DFT results

| Formula | Symmetry | Functional | Result |
|---|---|---|---|
| cubic Na6O(SO4)2 | Fm-3m | r2SCAN meta-GGA | Frohlich constant for electrons 2.91; polaronic binding energy of a conduction electron 157 meV; electron polaron mass 0.92 m₀; Fröhlich polaron coupling constant for holes 33.2; mean longitudinal optical phonon energy 52 meV |
| orthorhombic Ca2Al2Sn2O9 | Pbcn | r2SCAN meta-GGA | Frohlich constant for electrons 1.73; polaronic binding energy of a conduction electron 125 meV; electron polaron mass 0.56 m₀; mean longitudinal optical phonon energy 70 meV |
| rhombohedral AgBi2SbO6 | R3 | r2SCAN meta-GGA | Frohlich constant for electrons 3.16; polaronic binding energy of a conduction electron 168 meV; electron polaron mass 3.1 m₀; Fröhlich polaron coupling constant for holes 5.25; binding energy of the hole polaron 288 meV; mean longitudinal optical phonon energy 51 meV |
| cubic LiBaF3 | Pm-3m | r2SCAN meta-GGA | Frohlich constant for electrons 4.30; polaronic binding energy of a conduction electron 217 meV; electron polaron mass 1.7 m₀; Fröhlich polaron coupling constant for holes 11.3; mean longitudinal optical phonon energy 47 meV |
| monoclinic La2Si2O7 | P2_1/c | r2SCAN meta-GGA | Frohlich constant for electrons 2.92; polaronic binding energy of a conduction electron 185 meV; electron polaron mass 1.3 m₀; Fröhlich polaron coupling constant for holes 5.84; mean longitudinal optical phonon energy 61 meV |
| orthorhombic Ba2ScGaS5 | Cmc2_1 | r²SCAN+rVV10 and r²SCAN | Frohlich constant for electrons 1.86; polaronic binding energy of a conduction electron 61 meV; electron polaron mass 0.88 m₀; Fröhlich polaron coupling constant for holes 2.62; binding energy of the hole polaron 89 meV; effective mass of the hole polaron 2.7 m₀ |
| tetragonal Li2GeF6 | P4_2/mnm | r2SCAN meta-GGA | Frohlich constant for electrons 4.19; polaronic binding energy of a conduction electron 307 meV; electron polaron mass 2.3 m₀; Fröhlich polaron coupling constant for holes 8.78; mean longitudinal optical phonon energy 69 meV |
| Ba2CaTe3 | P-3m1 | r²SCAN+rVV10 and r²SCAN | Frohlich constant for electrons 1.50; polaronic binding energy of a conduction electron 31 meV; electron polaron mass 0.51 m₀; Fröhlich polaron coupling constant for holes 1.58; binding energy of the hole polaron 33 meV; effective mass of the hole polaron 0.61 m₀ |